Simulation summary

Formula; Symmetry; Theory; Result; experiment
tetragonal AlIrCaSi2; #119; r2SCAN meta-GGA; "intraband plasma frequency 4.11 eV; √⟨v_F²⟩ 6.62 ×10⁵ m/s; product of resistivity and mean free path 20.0 ×10⁻¹⁶ Ω m²; minimum unscreened plasma frequency 3.18 eV; maximum plasma energy ħω_p 4.50 eV; ρ_0λ along the best axis 16.9 ×10⁻¹⁶ Ω m²"; -
tetragonal Ru3Ti2Y; #123; r2SCAN meta-GGA; "intraband plasma frequency 4.96 eV; √⟨v_F²⟩ 6.87 ×10⁵ m/s; product of resistivity and mean free path 14.5 ×10⁻¹⁶ Ω m²; minimum unscreened plasma frequency 4.59 eV; maximum plasma energy ħω_p 5.13 eV; ρ_0λ along the best axis 13.8 ×10⁻¹⁶ Ω m²"; -
Ti2MnAu; P4/mmm; r2SCAN meta-GGA; "intraband plasma frequency 4.01 eV; √⟨v_F²⟩ 4.16 ×10⁵ m/s; product of resistivity and mean free path 13.8 ×10⁻¹⁶ Ω m²; minimum unscreened plasma frequency 2.29 eV; maximum plasma energy ħω_p 4.64 eV; ρ_0λ along the best axis 10.8 ×10⁻¹⁶ Ω m²"; -
rhombohedral Zn3Mg3Sc2; #160; r2SCAN meta-GGA; "intraband plasma frequency 4.57 eV; √⟨v_F²⟩ 6.38 ×10⁵ m/s; product of resistivity and mean free path 15.4 ×10⁻¹⁶ Ω m²; minimum unscreened plasma frequency 4.40 eV; maximum plasma energy ħω_p 4.65 eV; ρ_0λ along the best axis 15.0 ×10⁻¹⁶ Ω m²"; -
Hf2NiPdCu2Al2; P-4m2; r2SCAN meta-GGA; "intraband plasma frequency 3.87 eV; √⟨v_F²⟩ 4.84 ×10⁵ m/s; product of resistivity and mean free path 16.5 ×10⁻¹⁶ Ω m²; minimum unscreened plasma frequency 3.80 eV; maximum plasma energy ħω_p 3.91 eV; ρ_0λ along the best axis 16.2 ×10⁻¹⁶ Ω m²"; -
Ca2Zn4InGa3; P-4m2; r2SCAN meta-GGA; "intraband plasma frequency 6.01 eV; √⟨v_F²⟩ 9.14 ×10⁵ m/s; product of resistivity and mean free path 12.9 ×10⁻¹⁶ Ω m²; minimum unscreened plasma frequency 5.47 eV; maximum plasma energy ħω_p 6.27 eV; ρ_0λ along the best axis 11.7 ×10⁻¹⁶ Ω m²"; -
rhombohedral Ga3Ru8Fe4Ge; #166; r2SCAN meta-GGA; "intraband plasma frequency 3.88 eV; √⟨v_F²⟩ 3.85 ×10⁵ m/s; product of resistivity and mean free path 13.5 ×10⁻¹⁶ Ω m²; minimum unscreened plasma frequency 2.41 eV; maximum plasma energy ħω_p 4.43 eV; ρ_0λ along the best axis 10.4 ×10⁻¹⁶ Ω m²"; -
orthorhombic Ir2Zr3Y; #26; r2SCAN meta-GGA; "intraband plasma frequency 2.61 eV; √⟨v_F²⟩ 2.56 ×10⁵ m/s; product of resistivity and mean free path 20.4 ×10⁻¹⁶ Ω m²; minimum unscreened plasma frequency 2.35 eV; maximum plasma energy ħω_p 3.01 eV; ρ_0λ along the best axis 14.8 ×10⁻¹⁶ Ω m²"; -
tetragonal In6IrBa; #123; r2SCAN meta-GGA; "intraband plasma frequency 4.66 eV; √⟨v_F²⟩ 7.84 ×10⁵ m/s; product of resistivity and mean free path 18.4 ×10⁻¹⁶ Ω m²; minimum unscreened plasma frequency 3.67 eV; maximum plasma energy ħω_p 5.08 eV; ρ_0λ along the best axis 15.4 ×10⁻¹⁶ Ω m²"; -
rhombohedral SnPd2RuSc4; #166; r2SCAN meta-GGA; "intraband plasma frequency 2.87 eV; √⟨v_F²⟩ 4.42 ×10⁵ m/s; product of resistivity and mean free path 28.7 ×10⁻¹⁶ Ω m²; minimum unscreened plasma frequency 2.77 eV; maximum plasma energy ħω_p 2.91 eV; ρ_0λ along the best axis 27.5 ×10⁻¹⁶ Ω m²"; -
orthorhombic CuIr5Y6; #71; r2SCAN meta-GGA; "intraband plasma frequency 4.19 eV; √⟨v_F²⟩ 5.70 ×10⁵ m/s; product of resistivity and mean free path 16.8 ×10⁻¹⁶ Ω m²; minimum unscreened plasma frequency 3.58 eV; maximum plasma energy ħω_p 4.59 eV; ρ_0λ along the best axis 14.3 ×10⁻¹⁶ Ω m²"; -
tetragonal BiIn2Pt9; #123; r2SCAN meta-GGA; "intraband plasma frequency 2.40 eV; √⟨v_F²⟩ 2.78 ×10⁵ m/s; product of resistivity and mean free path 25.2 ×10⁻¹⁶ Ω m²; minimum unscreened plasma frequency 2.18 eV; maximum plasma energy ħω_p 2.50 eV; ρ_0λ along the best axis 23.8 ×10⁻¹⁶ Ω m²"; -
tetragonal PdNiLaSi2; #119; r2SCAN meta-GGA; "intraband plasma frequency 4.81 eV; √⟨v_F²⟩ 4.90 ×10⁵ m/s; product of resistivity and mean free path 11.5 ×10⁻¹⁶ Ω m²; minimum unscreened plasma frequency 4.30 eV; maximum plasma energy ħω_p 5.68 eV; ρ_0λ along the best axis 8.92 ×10⁻¹⁶ Ω m²"; -
cubic IrNiScY; #216; r2SCAN meta-GGA; "intraband plasma frequency 5.51 eV; √⟨v_F²⟩ 6.30 ×10⁵ m/s; product of resistivity and mean free path 10.4 ×10⁻¹⁶ Ω m²"; -
tetragonal Ru2MnTi3; #123; r2SCAN meta-GGA; "intraband plasma frequency 3.36 eV; √⟨v_F²⟩ 4.62 ×10⁵ m/s; product of resistivity and mean free path 20.9 ×10⁻¹⁶ Ω m²; minimum unscreened plasma frequency 1.79 eV; maximum plasma energy ħω_p 3.92 eV; ρ_0λ along the best axis 15.4 ×10⁻¹⁶ Ω m²"; -
tetragonal Pd4Mn; #87; r2SCAN meta-GGA; "intraband plasma frequency 3.12 eV; √⟨v_F²⟩ 2.31 ×10⁵ m/s; product of resistivity and mean free path 15.7 ×10⁻¹⁶ Ω m²; minimum unscreened plasma frequency 3.06 eV; maximum plasma energy ħω_p 3.15 eV; ρ_0λ along the best axis 15.5 ×10⁻¹⁶ Ω m²"; -
tetragonal GaRuY2; #123; r2SCAN meta-GGA; "intraband plasma frequency 4.84 eV; √⟨v_F²⟩ 6.48 ×10⁵ m/s; product of resistivity and mean free path 14.1 ×10⁻¹⁶ Ω m²; minimum unscreened plasma frequency 4.69 eV; maximum plasma energy ħω_p 5.13 eV; ρ_0λ along the best axis 13.3 ×10⁻¹⁶ Ω m²"; -
rhombohedral Al4Pd2Li; #166; r2SCAN meta-GGA; "intraband plasma frequency 7.67 eV; √⟨v_F²⟩ 10.8 ×10⁵ m/s; product of resistivity and mean free path 9.24 ×10⁻¹⁶ Ω m²; minimum unscreened plasma frequency 7.31 eV; maximum plasma energy ħω_p 7.84 eV; ρ_0λ along the best axis 8.84 ×10⁻¹⁶ Ω m²"; -
cubic InIrNiMg; #216; r2SCAN meta-GGA; "intraband plasma frequency 4.25 eV; √⟨v_F²⟩ 5.27 ×10⁵ m/s; product of resistivity and mean free path 17.6 ×10⁻¹⁶ Ω m²"; -
orthorhombic CaBaSi4; #55; r2SCAN meta-GGA; "intraband plasma frequency 2.61 eV; √⟨v_F²⟩ 3.79 ×10⁵ m/s; product of resistivity and mean free path 30.2 ×10⁻¹⁶ Ω m²; minimum unscreened plasma frequency 1.81 eV; maximum plasma energy ħω_p 3.15 eV; ρ_0λ along the best axis 22.4 ×10⁻¹⁶ Ω m²"; -
cubic Al4Ir4Sr3; #217; r2SCAN meta-GGA; "intraband plasma frequency 2.52 eV; √⟨v_F²⟩ 3.30 ×10⁵ m/s; product of resistivity and mean free path 27.7 ×10⁻¹⁶ Ω m²"; -
Ca3In3Al; C2/m; r2SCAN meta-GGA; "intraband plasma frequency 3.09 eV; √⟨v_F²⟩ 4.41 ×10⁵ m/s; product of resistivity and mean free path 24.4 ×10⁻¹⁶ Ω m²; minimum unscreened plasma frequency 2.12 eV; maximum plasma energy ħω_p 4.22 eV; ρ_0λ along the best axis 14.1 ×10⁻¹⁶ Ω m²"; -
Y5Si2Te2; Cmce; r2SCAN+rVV10; "intraband plasma frequency 2.05 eV; √⟨v_F²⟩ 2.63 ×10⁵ m/s; product of resistivity and mean free path 33.3 ×10⁻¹⁶ Ω m²; minimum unscreened plasma frequency 1.82 eV; maximum plasma energy ħω_p 2.23 eV; ρ_0λ along the best axis 29.4 ×10⁻¹⁶ Ω m²"; -
hexagonal AlVB4; #191; r2SCAN meta-GGA; "intraband plasma frequency 4.23 eV; √⟨v_F²⟩ 5.95 ×10⁵ m/s; product of resistivity and mean free path 16.8 ×10⁻¹⁶ Ω m²; minimum unscreened plasma frequency 3.41 eV; maximum plasma energy ħω_p 4.58 eV; ρ_0λ along the best axis 14.2 ×10⁻¹⁶ Ω m²"; -
orthorhombic ZnNbTa; #67; r2SCAN meta-GGA; "intraband plasma frequency 5.47 eV; √⟨v_F²⟩ 5.04 ×10⁵ m/s; product of resistivity and mean free path 9.26 ×10⁻¹⁶ Ω m²; minimum unscreened plasma frequency 3.79 eV; maximum plasma energy ħω_p 6.54 eV; ρ_0λ along the best axis 6.35 ×10⁻¹⁶ Ω m²"; -
orthorhombic Sn5Ni3Sr2; #72; r2SCAN meta-GGA; "intraband plasma frequency 3.45 eV; √⟨v_F²⟩ 5.07 ×10⁵ m/s; product of resistivity and mean free path 22.2 ×10⁻¹⁶ Ω m²; minimum unscreened plasma frequency 3.38 eV; maximum plasma energy ħω_p 3.58 eV; ρ_0λ along the best axis 20.5 ×10⁻¹⁶ Ω m²"; -
orthorhombic PtNb14Ti; #65; r2SCAN meta-GGA; "intraband plasma frequency 5.05 eV; √⟨v_F²⟩ 3.92 ×10⁵ m/s; product of resistivity and mean free path 8.35 ×10⁻¹⁶ Ω m²; minimum unscreened plasma frequency 4.17 eV; maximum plasma energy ħω_p 6.16 eV; ρ_0λ along the best axis 5.70 ×10⁻¹⁶ Ω m²"; -
cubic SnCuIrSc; #216; r2SCAN meta-GGA; "intraband plasma frequency 4.96 eV; √⟨v_F²⟩ 5.72 ×10⁵ m/s; product of resistivity and mean free path 11.8 ×10⁻¹⁶ Ω m²"; -
hexagonal close-packed Pd; -; r2SCAN meta-GGA; "intraband plasma frequency 6.65 eV; √⟨v_F²⟩ 4.34 ×10⁵ m/s; product of resistivity and mean free path 6.06 ×10⁻¹⁶ Ω m²; minimum unscreened plasma frequency 6.48 eV; maximum plasma energy ħω_p 6.99 eV; ρ_0λ along the best axis 5.94 ×10⁻¹⁶ Ω m²"; Pd (Fm-3m): plasma energy = 5.5 eV
cubic AlRuFeHf; #216; r2SCAN meta-GGA; "intraband plasma frequency 1.45 eV; √⟨v_F²⟩ 2.53 ×10⁵ m/s; product of resistivity and mean free path 76.4 ×10⁻¹⁶ Ω m²"; -
orthorhombic PtMgBa; #62; r2SCAN meta-GGA; "intraband plasma frequency 3.18 eV; √⟨v_F²⟩ 5.69 ×10⁵ m/s; product of resistivity and mean free path 29.2 ×10⁻¹⁶ Ω m²; minimum unscreened plasma frequency 2.93 eV; maximum plasma energy ħω_p 3.59 eV; ρ_0λ along the best axis 23.4 ×10⁻¹⁶ Ω m²"; -
B2 AlNi; #221; r2SCAN meta-GGA; "intraband plasma frequency 7.34 eV; √⟨v_F²⟩ 7.83 ×10⁵ m/s; product of resistivity and mean free path 7.27 ×10⁻¹⁶ Ω m²"; -